Computed values

- monoclinic NbCuO3 (C2/m, No. 12): SevenNet-0 (machine-learned potential) volume of the unit cell 312.9 Å³, number of atoms in the cell 20
- La3YO6 (P3m1): r2SCAN meta-GGA volume of the unit cell (10 atoms) 157.1 Å³
- rhombohedral ZnCu5Pd4 (R3m, No. 160): r2SCAN meta-GGA volume of the unit cell (hexagonal axes) 390.9 Å³, number of formula units Z 3, volume per atom 13.03 Å³
- fcc iridium (Fm-3m, No. 225): DFT (PBE) volume of the unit cell (4 atoms) 57.50 Å³, volume per atom 14.37 Å³
- Ga2TeS (P4/mmm): PET-OMat-S (machine-learned potential) volume of the unit cell 90.31 Å³, number of formula units Z 1
- monoclinic BiAgAuSe3 (P2_1/m, No. 11): PET-OMAD-S (machine-learned potential) volume of the unit cell 281.0 Å³, number of formula units Z 2
- orthorhombic Y5GeSi2 (Cmcm, No. 63): r2SCAN+rVV10 volume of the unit cell 789.4 Å³, number of atoms in the cell 32, volume per atom 24.67 Å³
- trigonal SnTiS3Se (P3m1, No. 156): PBE+D3(BJ) volume of the unit cell (Z = 1) 127.1 Å³
- monoclinic WNbS5 (P2_1/m, No. 11): r2SCAN+rVV10 volume of the unit cell 268.8 Å³, number of atoms in the cell 14
- orthorhombic Cr4K3F12 (Pmm2, No. 25): r2SCAN+U volume of the unit cell 273.8 Å³, number of formula units Z 1, volume per atom 14.41 Å³
- tetragonal Pd5VTe (P4/mmm, No. 123): DFT (PBEsol) volume of the unit cell (Z = 1) 114.8 Å³
- NaSbTe2 (Fd-3m): r2SCAN+rVV10 volume of the unit cell (Z = 16) 1980 Å³
- chalcopyrite copper indium diselenide (I-42d, No. 122): DFT (PBEsol) volume of the unit cell 385.8 Å³, number of atoms in the cell 16
- tetragonal InSc2O2 (I4/mmm, No. 139): r2SCAN meta-GGA volume of the unit cell (10 atoms) 174.9 Å³, volume per atom 17.49 Å³
- ZnGeO2 (Pm): MACE-MPA-0 (machine-learned potential) volume of the unit cell 126.5 Å³, number of formula units Z 2, volume per atom 15.81 Å³
- trigonal ordered In0.5Ga0.5P (P3m1, No. 156): PET-OMAD-S (machine-learned potential) volume of the unit cell (4 atoms) 91.00 Å³